Computed values

r²SCAN run on Ir3Si/a-ZrO2 (remark: a learned potential made the glass; this method failed a lab check: effective work function on HfO₂) finished: Φ_m,eff = 4.63 eV
r²SCAN run on AgAl/a-Al2O3 (remark: a learned potential made the glass; this method failed a lab check: effective work function on HfO₂) finished: Φ_m,eff = 3.74 eV
r²SCAN run on Ir3Ba/a-SiO2 (remark: a learned potential made the glass) finished: Φ_m,eff = 3.144 eV, metal work function after separation from the dielectric = 2.120 eV, rigid work of separation = 1.227 J/m^2
r²SCAN run on crystalline Nb3MoC4 on amorphous Al2O3 with 2 O/nm² between them (remark: a learned potential made the glass; this method failed its lab check) finished: Φ_m,eff = 5.361 eV
r²SCAN run on RuY on amorphous HfSiO4 (remark: a learned potential made the glass; this method failed a lab check: effective work function on HfO₂) finished: Φ_m,eff = 3.896 eV
r²SCAN run on crystalline Hf3Nb/a-HfO2, with 4.5 O/nm² at the interface (remark: a learned potential made the glass; this method failed its lab check) finished: Φ_m,eff = 3.606 eV
r²SCAN run on AuPt/a-Al2O3 (remark: a learned potential made the glass; this method failed a lab check: effective work function on HfO₂) finished: Φ_m,eff = 5.16 eV
r²SCAN run on crystalline PtW/a-HfO2, with 7 O/nm² at the interface (remark: a learned potential made the glass; this method failed its lab check) finished: Φ_m,eff = 5.510 eV
r²SCAN run on crystalline NbTaN2/a-ZrO2, with 4.5 O/nm² at the interface (remark: a learned potential made the glass; this method failed its lab check) finished: Φ_m,eff = 4.594 eV
r²SCAN run on NbV/a-ZrO2 (remark: a learned potential made the glass; this method failed a lab check: effective work function on HfO₂) finished: Φ_m,eff = 3.867 eV
r²SCAN run on crystalline Nb3TiN4/a-HfSiO4, with 2 O/nm² at the interface (remark: a learned potential made the glass; this method failed its lab check) finished: Φ_m,eff = 4.887 eV
r²SCAN run on ReW/a-ZrO2 (remark: a learned potential made the glass; this method failed a lab check: effective work function on HfO₂) finished: Φ_m,eff = 4.155 eV
r²SCAN run on Pt3Mg/a-SiO2 (remark: a learned potential made the glass) finished: Φ_m,eff = 4.02 eV, metal work function after separation from the dielectric = 3.98 eV, rigid work of separation = 0.837 J/m^2
r²SCAN run on crystalline W3VC4/a-ZrO2 (remark: a learned potential made the glass; this method failed its lab check) finished: Φ_m,eff = 4.190 eV
r²SCAN run on largely disordered PdZr/a-Al2O3, with 4.5 O/nm² at the interface (remark: a learned potential made the glass; this method failed its lab check) finished: Φ_m,eff = 4.040 eV
r²SCAN run on largely disordered Mo3Sr on amorphous HfO2 with 7 O/nm² between them (remark: a learned potential made the glass; this method failed its lab check) finished: Φ_m,eff = 3.560 eV
r²SCAN run on crystalline TaTiN2/a-HfSiO4, with 4.5 O/nm² at the interface (remark: a learned potential made the glass; this method failed its lab check) finished: Φ_m,eff = 5.159 eV
r²SCAN run on CoW/a-HfO2 (remark: a learned potential made the glass; this method failed a lab check: effective work function on HfO₂) finished: Φ_m,eff = 4.232 eV
r²SCAN run on largely disordered Be3Sc on amorphous ZrO2 with 7 O/nm² between them (remark: a learned potential made the glass; this method failed its lab check) finished: Φ_m,eff = 3.564 eV
r²SCAN run on crystalline ZrN/a-HfSiO4, with 7 O/nm² at the interface (remark: a learned potential made the glass; this method failed its lab check) finished: Φ_m,eff = 4.635 eV
r²SCAN run on Nb3Ta/a-ZrO2 (remark: a learned potential made the glass; this method failed a lab check: effective work function on HfO₂) finished: Φ_m,eff = 3.93 eV